1. Al2Mg3P4 in C2/c, #15: rMS-RPBEl unit cell volume (36 atoms) 737.0 Å³
2. YGdO2Cl2 in P4mm, #99: DFT (r2SCAN) unit cell volume (6 atoms) 103.1 Å³, volume per atom 17.18 Å³
3. Zn2Cd2Se3Te in P3m1, #156: PET-OMat-S (machine-learned potential) unit cell volume 225.8 Å³, number of formula units Z 1
4. body-centered cubic Ta: r²SCAN0 unit cell volume (2 atoms) 36.04 Å³
5. Rh4Hg2B3 in Pmm2: r²SCAN+rVV10 unit cell volume (9 atoms) 116.9 Å³, volume per atom 12.99 Å³
6. C4H10F4PbS2 in P2_1/c, #14: r²SCAN+D3(BJ) unit cell volume (84 atoms) 892.0 Å³
7. AlKS2 in C2, #5: PET-MAD-S 1.6 (machine-learned potential) unit cell volume (16 atoms) 485.3 Å³
8. hcp La in P63/mmc: DFT (r2SCAN) unit cell volume 75.97 Å³, number of atoms in the cell 2
9. Ta4As3P5 in P1, #1: DFT (r2SCAN) unit cell volume 200.9 Å³, number of formula units Z 1
10. Al3Ag5 in P1, #1: DFT (r2SCAN) unit cell volume (Z = 1) 131.3 Å³
11. NbOBr2 in C2, #5: r²SCAN+rVV10 unit cell volume 365.4 Å³, number of formula units Z 4
12. AlIn2P2As in I-4m2, #119: DFT (PBEsol) unit cell volume 293.2 Å³, number of atoms in the cell 12